Task: estimate the r2SCAN result for the (211) Nb$_4$FeP surface (I422).
Answer: specific surface energy 2.40 J m-2